Simulation summary

CoLiMn2O8Zn2 (space group C222_1) by r2SCAN+U -> volume of the conventional unit cell (Z = 8) 1086 Å³
MgNNa (space group P4/nmm) by r2SCAN -> unit-cell volume (Z = 2) 81.24 Å³, volume per atom 13.54 Å³
GeNS3 (space group R-3) by r2SCAN+rVV10 -> volume of the conventional unit cell (hexagonal axes, 30 atoms) 524.6 Å³
In2NP (space group P3m1) by LDA -> cell volume (4 atoms) 79.10 Å³